| Formula | Symmetry | Theory | Result |
|---|---|---|---|
| Ba3La4Ge13 | Cmcm | DFT (r2SCAN) | net moment 0.00 μB/formula unit |
| Sr2Cu3O5 | Cmmm | r2SCAN+rVV10 | total magnetic moment 0.00 μB per formula unit |
| TcMo2C | R-3m | DFT (r2SCAN) | magnetic moment 0.00 μB per formula unit |
| PIBr2 | Pnma | r2SCAN+D4 | magnetic moment 0.00 μB per formula unit |